First-principles data

CaTi(PO₄)₂ [C2/c]; DFT (r2SCAN); density-of-states mass of conduction electrons: 11 m_0; effective density of states for electrons at T = 300 K: 9.3e+20 per cm³; energy distance from the lowest conduction band to the next: 0.00 eV; m_h*: 5.6 m_0; density-of-states mass m_d* for holes: 8.1 m_0; hole effective density of states (Nv) at 300 K: 5.7e+20 per cm³
MgSn₂O₅ [Cmc2₁], wavelength: 266, thickness: 1000, diameter: 30, bias: 2, gap: HSE06, bands: semilocal; HSE06, with r2SCAN's spin-orbit correction; calculated band gap energy E_g of the photodiode material: 3.69 eV
ZnGaAl [C2/m]; DFT (r2SCAN); ε_2^inter(0.5 eV): 117; ε_2^inter(0.75 eV): 78; ε_2^inter(1 eV): 47; ε_2^inter(1.25 eV): 37; ε_2^inter(1.5 eV): 55; ε_2^inter(2 eV): 35
RbNbH₂Cl₈ [P1̄]; r2SCAN+rVV10; average Bader charge of Rb: 0.90 e; average Bader charge of Nb: 2.47 e; average Bader charge of H: 0.37 e; average Bader charge of Cl: -0.51 e
Sr₄FeRuO₈ [Cmmm]; r2SCAN+U; Sr RMS displacement per axis at 298 K: 0.081 Å; Fe RMS displacement per axis at 298 K: 0.064 Å; Ru RMS displacement per axis at 298 K: 0.054 Å; O RMS displacement per axis at 298 K: 0.093 Å
LiRhF₆ [R3̄]; r2SCAN and HSE06; high-frequency dielectric constant: 2.78; ionic dielectric constant: 3.32; optical index n: 1.67; birefringence Δn: 0.004; sub-gap reflectivity R: 0.063; electronic polarizability: 8.53 Å³ per formula unit
ZrCuGe2 [P4/nmm]; hybrid DFT (HSE06); calculated band gap: 0.00 eV
Pd₈CuAl₂ [C2/m]; DFT (r2SCAN); real relative permittivity (n² − k²) at 633 nm: -8.4; dielectric loss factor ε″ at 633 nm wavelength: 18
In₂Sb₂TeS₃Se₂ [Pm]; HSE06+D3(BJ); V/N: 26.0 A^3/atom
AgAu₃Br₃I [Cm]; mBEEF; V/N: 36.8 A^3/atom
A15 Mo₃Ir (111), terminated by a half-occupied layer of Ir, with 3 Mo beneath; DFT (r2SCAN); tensile surface stress τ averaged over in-plane directions: 1.3 N/m
thortveitite-type Sc₂Si₂O₇, at p = 10 GPa; GW (G0W0@HSE06); calculated band gap: 8.16 eV
C₂S₂Cl₄ [P2₁/c]; r2SCAN+rVV10; modulus of rigidity (G): 6.0 GPa; elastic modulus: 15.3 GPa; Poisson coefficient: 0.28; volumetric mass density: 2.23 g cm⁻³; K: 11.2 GPa; universal anisotropy index A^U: 2.4
ordered scheelite-type Bi₃FeMo₂O₁₂; Meep, on r2SCAN+U with the gap of HSE06; 365 nm extinction ratio as a wire-grid polarizer: 0.9 dB; WGP transmittance at 365 nm: 96 %
Cs₃CmSb₂O₆ [P3̄m1]; DFT (r2SCAN); in-plane electron effective mass m*_ab: 1.3 m_0; electron effective mass m_e* along the c direction: 4.6 m_0
CaSn₃Te₄ [R3m]; r2SCAN+rVV10; V/N: 32.0 A^3/atom